DFT results

[r2SCAN] Sr2GdBiO6 (P21/c): phonon cut-off frequency ν_max = 649 1/cm, average phonon frequency = 274 1/cm, Debye temperature from the mean phonon frequency = 525 K, largest phonon DOS gap = 67 1/cm, zero-point energy = 50.9 meV/atom, mass-specific isochoric heat capacity at 298 K = 0.329 J g⁻¹ K⁻¹
[r2SCAN] antiperovskite Mn3SnN (Pm-3m): bare plasma frequency ω_pl = 2.74 eV, rms band velocity at the Fermi level = 3.65 ×10⁵ m/s, ρλ = 26.0 ×10⁻¹⁶ Ω m²
[r2SCAN] Pb2Mg3Ra (C2/m): volume-normalised absorption cross-section of a small spherical particle in water over 400–700 nm = 12 μm²/μm³, volume-normalised absorption cross-section of a small spherical particle in water over 700–1350 nm = 3.7 μm²/μm³
[HSE06] vacancy-ordered double perovskite TiRb2Br6, (111) slab, RbBr3 termination above Ti, from the bulk band edges: surface electron affinity = 4.14 eV
[r2SCAN] In2Pd7Ba3 (R-3m): elastic constant C11 = 114 GPa, elastic constant C12 = 54.7 GPa, elastic constant C13 = 54.5 GPa, elastic constant C33 = 138 GPa, elastic constant C44 = 23.6 GPa, elastic constant C14 = 6.8 GPa
[HLE16] In2MnZr2Se6 (C2/m), (110) surface, 10.9 Å film: surface electron affinity = 5.43 eV
[r2SCAN+rVV10 with HSE06 band edges] SnAlCuSe4 (I-4), Cu-on-Sn antisite defect, at the defect's most favorable μ limit: E_form at the VBM (q = -2) = 3.13 eV, E_form at the VBM (q = -3) = 4.95 eV
[rVV10] Cu2CrBr6 (R-3): average DOS within approximately ±0.2 eV of the Fermi level = 0.921 states/eV per atom, spin polarisation near the Fermi level = -62.93 %, max. atomic spin moment m_s = 2.863 Bohr magnetons
[r2SCAN+rVV10] HgKCl3 (C2/m): average volume per atom = 28.2 A^3/atom
[r2SCAN] AlAuHf (P-62m): product of resistivity and electron mean free path along the least favourable axis = 80.2 ×10⁻¹⁶ Ω m²
[r2SCAN] Pt3CaP (P4/nmm): EPC constant λ = 1.15, partial λ of the lowest three phonon branches relative to λ_tot = 31 %, superconducting critical temperature T_c = 7.5 K, anisotropic superconducting transition temperature = 8.2 K, critical temperature T_c estimated with McMillan's equation = 7.5 K, superconducting transition temperature from the Allen–Dynes formula = 8.1 K; vs observed: superconducting temperature = 6.6 K (antiperovskite-based tetragonal)
[r2SCAN] SnInCa (P63/mmc), at p = 0.5 GPa: length of lattice vector a = 5.156 Å, c-axis lattice parameter = 6.943 Å, calculated density = 5.685 g/cc, average distance from each atom to its closest neighbor = 3.133 Å, shortest center-to-vertex distance in the Sn coordination polyhedron = 2.977 Å, d_max from Sn to its first coordination shell = 3.472 Å
[r2SCAN + spin-orbit coupling] AlB2-type MgB2 (remark: The undoped crystal's own electrons and holes change the coefficient by 10 μV/K or more up to 10²¹ per cm³ at 300 K, up to 10²¹ at 600 K and up to 10²¹ at 900 K, and the second set's often at heavier doping and lower temperature too. Those values hang on the overlap, and on giving electrons and holes the same relaxation time. r2SCAN can close a real gap. HSE06 gives these bands no gap): intrinsic σ/τ along the a axis at room temperature = 1100 ×10¹⁸ per Ω m s, intrinsic σ/τ along the a axis at 600 K = 1100 ×10¹⁸ per Ω m s, intrinsic σ/τ along the a axis at 900 K = 1100 ×10¹⁸ per Ω m s, σ_cc/τ at zero doping and T = 300 K = 930 ×10¹⁸ per Ω m s, σ_cc/τ at zero doping and T = 600 K = 930 ×10¹⁸ per Ω m s, σ_cc/τ at zero doping and T = 900 K = 930 ×10¹⁸ per Ω m s
[r2SCAN] WTa4 (I4/m): frequency of the lowest Γ-point optical mode (negative values denote imaginary frequencies) = 119.1 1/cm
[r2SCAN] Y3BiO7 (Cmcm): calculated density = 6.42 g/cc, energy above the convex hull of competing phases = 11 meV/atom, cohesive energy per atom = 6.12 eV atom⁻¹
[r2SCAN] SnInAu (F-43m): bare plasma frequency ω_pl = 6.75 eV, rms band velocity at the Fermi level = 11.7 ×10⁵ m/s, ρλ = 13.1 ×10⁻¹⁶ Ω m²
[GW (G0W0 from r2SCAN)] TlVF8 (Amm2), on the lattice of TlNbF8: calculated band gap = 4.06 eV
[r2SCAN+rVV10] C7H8Br2Pd (Pnma): average Bader volume per Pd atom = 16.9 Å³, average Bader volume per C atom = 9.2 Å³, average Bader volume per H atom = 6.3 Å³, average Bader volume per Br atom = 36.8 Å³
[r2SCAN with HSE06 band edges] Mo2Zn3O9 (P21/m), Cr substituting for Zn, crystallographic site 2a located at 0, 0, 0 (remark: further charges may be stable): PL FWHM (300 K, hole capture, initial charge 0) = 0.51 eV
[HSE06] ordered Ba0.25Ca0.75O (Pm-3m): average volume per atom = 16.1 A^3/atom
[r2SCAN] AlCoNb6 (Pm-3): number of electrons in occupied 4d states per Nb atom = 4.3, centre of gravity of the occupied Nb 4d states with respect to the Fermi energy = -2.05 eV, number of electrons in occupied 3d states per Co atom = 7.7, centre of gravity of the occupied Co 3d states with respect to the Fermi energy = -2.21 eV, number of electrons in occupied 3p states per Al atom = 2.2, centre of gravity of the occupied Al 3p states with respect to the Fermi energy = -2.69 eV
[r2SCAN] SnGaCo (F-43m): bulk elastic modulus = 121 GPa
[r2SCAN] HfCs2F6 (P-3m1), (0001) slab, Cs termination above 3 F: average surface stress (f_xx + f_yy)/2 (positive in tension) = 0.0 N/m
[r2SCAN] Ga3CuTi4 (P4/mmm): principal component of the electric field gradient at the copper site = -3.57 ×10²¹ V/m², quadrupole asymmetry parameter for copper = 0.06, absolute value of eQV_zz/h at the copper nucleus = 19.0 MHz, highest NQR transition frequency for Cu = 9.49 MHz
[r2SCAN+U] UGeO4 (I41/a) (remark: without LO-TO splitting): top zone-centre optical mode = 770 1/cm
[r2SCAN+rVV10] HgNa2I4 (Fd-3m): ΔE(VB1–VB2) = 0.00 eV
[PBEsol] Cd4PbS5 (R3m) (remark: doubtful): mean electronic dielectric constant ε_∞ = 6.647, direction-averaged n(0) = 2.578
[r2SCAN] famatinite Cu3SbS4: average DOS within approximately ±0.2 eV of the Fermi level = 0.148 states/eV per atom
[r2SCAN + spin-orbit coupling] Hg3Se2S (Cc) (remark: The undoped crystal's own electrons and holes change the coefficient by 10 μV/K or more up to 10¹⁹ per cm³ at 300 K, up to 10²⁰ at 600 K and up to 10²⁰ at 900 K, and the second set's often at heavier doping and lower temperature too. Those values, of which some even have their sign reversed, hang on the gap, and on giving electrons and holes the same relaxation time. r2SCAN can close a real gap. HSE06 gives these bands no gap): thermoelectric power of the undoped crystal at room temperature with density-of-states scattering = -83 μV/K, thermoelectric power of the undoped crystal at 600 K with density-of-states scattering = -68 μV/K, thermoelectric power of the undoped crystal at 900 K with density-of-states scattering = -59 μV/K
[r2SCAN] ordered HfPdAgIn0.5Al0.5 (P-4m2): unscreened Drude plasma energy = 4.02 eV, smallest principal value of unscreened ħω_p = 3.74 eV, energy of the lowest plasmon mode = 12.96 eV, localized surface plasmon resonance quality factor −ε_1/ε_2 at 633 nm = 0.18, absorptance averaged over the solar spectrum in the opaque limit = 48 %, visible light transmittance of a 10 nm film = 38 %
[PBEsol] YSO (Cm): average volume per atom = 17.9 A^3/atom
[r2SCAN] PtPd3Y4 (Pm): bulk elastic modulus = 94 GPa